[r2SCAN meta-GGA] orthorhombic AgPt2 [Cmcm]: volume of the unit cell (12 atoms) = 190.0 Å³, volume per atom = 15.83 Å³
[DFT (PBEsol)] BaCaTi2O6 [Fm-3m]: unit-cell volume = 480.4 Å³, number of formula units Z = 4
[DFT (PBEsol)] cubic Ni7Si [Fm-3m]: cell volume V (32 atoms) = 331.9 Å³
[DFT (PBEsol)] trigonal silver aluminum sulfide [P3m1]: unit cell volume = 71.47 Å³, number of atoms in the cell = 4, volume per atom = 17.87 Å³